Within r2SCAN+rVV10, Ra3SbO (space group Pm-3m) is found to have a net magnetic moment of 0.0 μB per atom. Within HSE06, Nb2ThCaO8 (space group #5) is found to have a net magnetic moment of 0.0 μB per atom. RuNi (space group #123) (lattice fixed to that of NiPt) was studied in r2SCAN+SOC, where its net magnetic moment equals 0.0 μB per atom. Within r2SCAN, antiperovskite InNi3N is found to have a net magnetic moment of 0.0 μB per atom. Within r2SCAN, Rh3RuNi2 (space group #70) is found to have a net magnetic moment of 0.4 μB per atom. The (100) surface of NiSb2O6 (space group P42/mnm) (9.3 Å film) was studied in HSE06, where its net magnetic moment equals 0.2 μB per atom. GaAl3Hg4Co4Rh4 (space group #215) (pressurized to 1.5 GPa) was studied in PBEsol, where its net magnetic moment equals 0.0 μB per atom. InPtRhMn (space group #216) was studied in r2SCAN, where its net magnetic moment equals 1.3 μB per atom. A (100) slab of NiCs2Cl5 (space group #107) (d_slab = 14.4 Å) was studied in HISS, where its net magnetic moment equals 0.1 μB per atom. Within PBEsol, Co3CrS6 (space group #148) is found to have a net magnetic moment of 0.1 μB per atom. A (110)-oriented film of Al4Mn (~9 Å thick ({210} of the parent cubic lattice)) was studied in r2SCAN, where its net magnetic moment equals 0.6 μB per atom. Within r2SCAN+U, Ba4ScPu3O12 (space group C2/m) is found to have a net magnetic moment of 0.0 μB per atom. Within r2SCAN, Mn6La2SrGe6 (space group #139) is found to have a net magnetic moment of 0.0 μB per atom. Within r2SCAN+rVV10, MgCuSi3N5 (space group #9) is found to have a net magnetic moment of 0.0 μB per atom. Within r2SCAN, RhNiCo (space group #44) is found to have a net magnetic moment of 1.2 μB per atom. Within r2SCAN+rVV10, SrZn2O3 (space group Cmc21) is found to have a net magnetic moment of 0.0 μB per atom.